Calculated properties

Ag3Ga5La2 (Ibam)
functional: r2SCAN meta-GGA
permittivity at 633 nm (ε1): -3.4
permittivity at 633 nm (ε2): 18

SrRh6SbAs3 (P-6m2)
functional: r2SCAN meta-GGA
permittivity at 633 nm (ε1): 5.9
permittivity at 633 nm (ε2): 22

Nb2V3Ga (R-3m)
functional: r2SCAN meta-GGA
permittivity at 633 nm (ε1): -4.1
permittivity at 633 nm (ε2): 31

GaRhZr (P-62m)
functional: r2SCAN meta-GGA
permittivity at 633 nm (ε1): 16
permittivity at 633 nm (ε2): 21

Ca2Pd2Y (P4/mbm)
functional: r2SCAN meta-GGA
permittivity at 633 nm (ε1): -4.3
permittivity at 633 nm (ε2): 15

Au4Ba2In3Mg (P-4m2)
functional: r2SCAN meta-GGA
permittivity at 633 nm (ε1): -8.8
permittivity at 633 nm (ε2): 18

CdBi2 (I4122)
functional: r2SCAN+rVV10
permittivity at 633 nm (ε1): 6.7
permittivity at 633 nm (ε2): 41

B2Ca2Rh5Ti (P4/mbm)
functional: r2SCAN meta-GGA
permittivity at 633 nm (ε1): 6.2
permittivity at 633 nm (ε2): 16

Ni2TaTe2 (Pnma)
functional: r2SCAN+rVV10
permittivity at 633 nm (ε1): 6.0
permittivity at 633 nm (ε2): 16

BiO4Pd2 (I41/a)
functional: r2SCAN meta-GGA
permittivity at 633 nm (ε1): 6.0
permittivity at 633 nm (ε2): 5.7

Ge2Nb2Ni (C2/m)
functional: r2SCAN meta-GGA
permittivity at 633 nm (ε1): 5.8
permittivity at 633 nm (ε2): 24

CuFeLa2N (P4/mmm)
functional: r2SCAN meta-GGA
permittivity at 633 nm (ε1): 0.87
permittivity at 633 nm (ε2): 14

WMoB2 (I41md)
functional: r2SCAN meta-GGA
permittivity at 633 nm (ε1): -3.5
permittivity at 633 nm (ε2): 31

InY (Cmcm)
functional: r2SCAN meta-GGA
permittivity at 633 nm (ε1): -0.12
permittivity at 633 nm (ε2): 11

Au6GaGe (P-1)
functional: r2SCAN meta-GGA
permittivity at 633 nm (ε1): -13
permittivity at 633 nm (ε2): 23

Ti2CrNi9 (P4/mmm)
functional: r2SCAN meta-GGA
permittivity at 633 nm (ε1): 4.2
permittivity at 633 nm (ε2): 47